With PBEsol, we obtain for MoAg (No. 11) a unit cell volume (Z = 2) of 63.96 Å³.

Calculations on LiFeTi2O6 (R3) with HSE06 (remark: not the ground state) yield a volume of the unit cell (hexagonal axes) of 300.2 Å³, a number of formula units Z of 3 and a volume per atom of 10.01 Å³.

With r2SCAN, we obtain for tantalum tetrachloride (No. 12) a unit-cell volume (Z = 4) of 525.4 Å³ and a volume per atom of 26.27 Å³.

With PBEsol, we obtain for AuCd2InS4 (I-42m) a unit-cell volume (Z = 2) of 386.9 Å³ and a volume per atom of 24.18 Å³.

Calculations on Cs2HgS2 (Cmmm) with r²SCAN+rVV10 yield a unit cell volume of 381.8 Å³ and a number of atoms in the cell of 10.

Calculations on NiAs-type manganese selenide with PET-OMat-S (machine-learned potential) yield a unit-cell volume of 76.49 Å³ and a number of formula units Z of 2.

With PET-OMat-S (machine-learned potential), we obtain for tin nitride (No. 159) a unit cell volume (28 atoms) of 486.6 Å³.

With r2SCAN, we obtain for Ta4CrW3N4 (No. 107) a unit-cell volume of 290.2 Å³ and a number of atoms in the cell of 24.